First-principles data

1. Zr3Sc3Ru2Rh4 (I4/mmm): MACE-MPA-0 (machine-learned potential) cell volume V 415.0 Å³, number of formula units Z 2, volume per atom 17.29 Å³